Calculated properties

Compound; Space group; Case; Functional; Remark; Result
ZnNiF6; R-3, #148; evaluated at temperature T = 600 K; r2SCAN+U; -; "frequency below which heat is carried (50%) 63 cm-1; frequency below which heat is carried (90%) 137 cm-1"
TlLaW2O8; C2/c, #15; -; DFT-HSE06; -; "calculated least direct gap 4.70 eV; calculated band gap with spin-orbit coupling 4.54 eV"
Y4GeSe3; Cmmm; -; DFT-r2SCAN; -; "field gradient Vzz (Ge) -0.58 ×10²¹ V/m²; field gradient's asymmetry (Ge) 0.93; quadrupole coupling size (Ge) 2.77 MHz; highest NQR line (Ge) 0.428 MHz"
Mg2Au5Ga; Pbam, #55; -; DFT-r2SCAN; -; resistivity times mean free path along worst axis 12.3 ×10⁻¹⁶ Ω m²
La2CuPtO6; P21/c, #14; -; r2SCAN+U; -; "other spins edge below the valence band top 0.01 eV; other spins edge above the conduction band bottom 1.34 eV"
LaAu4; I4/mmm, #139; -; optB86b-vdW; doubtful: it includes the strain energy of another functional's geometry; formation energy -0.59 eV/atom
Ba4PbBr10; Immm, #71; -; r2SCAN+rVV10; -; "energy above hull 32 meV/atom; cohesive energy 4.01 eV/atom; density 4.72 g/cm³; formation energy with spin-orbit coupling -2.201 eV/atom"
Tl2ZrO3; Pnma, #62; -; DFT-r2SCAN; -; "density 7.77 g/cm³; cohesive energy 5.23 eV/atom"
Sr3In2F12; P4/mbm, #127; -; r2SCAN shifted to the HSE06 gap; -; "onset of direct absorption at 1 per μm 7.27 eV; calculated onset above band gap 0.15 eV; onset of direct absorption at 10 per μm 8.12 eV; direct absorption at 589 nm 0.00 per μm; efficiency of an ideal solar cell 0.5 μm thick by direct absorption 0.0 %"
Cm3Os2O10; P-1, #2; -; DFT-HSE06; -; calculated least direct gap 0.92 eV
monoclinic perovskite bismuth manganite; C2/c, #15; (001) slab, terminated by half a plane of Mn over O; DFT-r2SCAN; -; surface energy 1.15 J/m2
Sc6Ir5Ga; Immm, #71; -; DFT-r2SCAN; -; "elastic constant (C11) 267 GPa; elastic constant (C12) 122 GPa; elastic constant (C13) 92.6 GPa; elastic constant (C22) 249 GPa; elastic constant (C23) 119 GPa; elastic constant (C33) 268 GPa"